PET-OMat-S (machine-learned potential) run on intermetallic W5Co3Pt2 (P4/mmm) finished: cell volume = 141.5 Å³, number of formula units Z = 1, volume per atom = 14.15 Å³
PET-OMat-S (machine-learned potential) run on C11b MoGe2 finished: cell volume (6 atoms) = 92.32 Å³
r2SCAN meta-GGA run on Pd9InSb2 (P-3m1) finished: unit cell volume = 193.3 Å³, number of atoms in the cell = 12
r2SCAN+rVV10 run on YAgTe2 (yttrium silver telluride) (P-421m) finished: cell volume = 235.0 Å³, number of atoms in the cell = 8